DFT results

[PBEsol] monoclinic ordered In0.5Ga0.5AlO3 (Cm): mean electron effective mass = 0.28 electron masses
[r2SCAN] tetragonal Ag2CdGeTe4 (I-4): mean electron effective mass = 0.05 electron masses
[r2SCAN+rVV10] triclinic C9H19B10N (P-1): mean electron effective mass = 10.00 electron masses
[r2SCAN+rVV10] orthorhombic Rb2VAs2 (Ibam): mean electron effective mass = 0.27 electron masses
[r2SCAN+rVV10] monoclinic C13H10FNO (P21): mean electron effective mass = 5.40 electron masses
[r2SCAN+U+rVV10] Hg3MnBr8 (R-3m): mean electron effective mass = 0.30 electron masses
[LDA] monoclinic Ca2Pd2TeSeO12 (C2): mean electron effective mass = 2.89 electron masses
[rev-vdW-DF2] triclinic PdS2Br6 (P-1) (remark: doubtful): mean electron effective mass = 1.50 electron masses
[r2SCAN+rVV10] K3NaSe2 (Ibam): mean electron effective mass = 0.30 electron masses
[r2SCAN+U+rVV10] Cs2VI4Br2 (P-1): mean electron effective mass = 3.60 electron masses
[r2SCAN+U] triclinic V5O12 (P1): mean electron effective mass = 4.20 electron masses
[PBEsol] Na2LaSbTe3S (Pm) (remark: doubtful): mean electron effective mass = 0.24 electron masses
[r2SCAN+rVV10] orthorhombic CaMgTe2 (Pmmn): mean electron effective mass = 0.45 electron masses
[r2SCAN+rVV10] monoclinic Na5InBr6 (C2/m): mean electron effective mass = 0.73 electron masses
[mBJ] tetragonal LaScAl2O6 (P4/mmm): mean electron effective mass = 1.28 electron masses
[r2SCAN+D3(BJ)] MgZn2S2Se (I-4m2): mean electron effective mass = 0.20 electron masses